Calculated properties

| Formula | Symmetry | Case | Method | Remark | Result |
|---|---|---|---|---|---|
| tetragonal Sr2RhTaO6 | I4/m, tetragonal | oxygen self-interstitial | r2SCAN with HSE06 band edges | further charges may be stable | (0/−1) acceptor level above the valence band 1.61 eV; (0/−1) acceptor level below the conduction band 1.41 eV; (−1/−2) double acceptor level above the valence band 1.72 eV; (−1/−2) double acceptor level below the conduction band 1.30 eV |
| monolayer phosphorene on HfN(100) | - | - | r2SCAN+rVV10 with HSE06 band edges | this method failed a lab check: a barrier's change between two contacts, against spectra | E_c − E_F at the interface 0.150 eV; E_F − E_v at the interface 1.37 eV |
| orthorhombic KNbO(SeO3)2 | Cmc2_1, orthorhombic | - | r2SCAN+rVV10 shifted to the HSE06 gap | - | optical absorption edge at 1 μm⁻¹ (direct transitions only) 4.46 eV; theoretical absorption onset energy minus bandgap 0.04 eV; optical absorption edge at 10 μm⁻¹ (direct transitions only) 4.88 eV; α at 589 nm (direct transitions only) 0.00 per μm; ideal PCE at 0.5 μm absorber thickness (direct transitions only) 0.0 % |
| monoclinic Cs2ZrBr4Cl2 | C2/m, monoclinic | - | r2SCAN+rVV10 | - | conduction-band effective mass along b 1.1 m_e; electron effective mass m_e* at 25° to [101] 10 m_e; electron effective mass m_e* at 14° to [10−1] 21 m_e |